Computed values

| crystal | symmetry | functional | unit-cell volume (8 atoms) [Å³] |
|---|---|---|---|
| Pd2CoNiTi2Si2 | Pm | GGA-PBE | 110.2 |